Co₃RhFe₂Ga₂ (Fmmm, no. 69) by r2SCAN+rVV10 (remark: another spin order may be lower) → net magnetic moment per f.u. 10.07 μ_B
Sc₂RuSi (Fm-3m, no. 225) by PBE → magnetic moment 0.00 μB/formula unit
sodium yttrium oxide (P6₃/mmc, no. 194) by PBE → total magnetic moment 0.00 μB per formula unit
LiCrTc2O6 (R3) by r2SCAN → magnetic moment 3.0 μB/formula unit
BaAuGa₃ (I4mm, no. 107) by r2SCAN → magnetic moment per formula unit 0.00 μB
Cd₄MnPd₅ (P4/mmm, no. 123) by r2SCAN (remark: not the ground state) → magnetic moment 4.51 μB/formula unit
Fe₅CoGa₂ (Pbam, no. 55) by r2SCAN → total magnetic moment 14.28 μB/formula unit
neodymium orthoferrite (Pnma, no. 62) by optB86b-vdW (remark: in its own antiferromagnetic order; 4f moments left out) → magnetic moment 0.00 μB per formula unit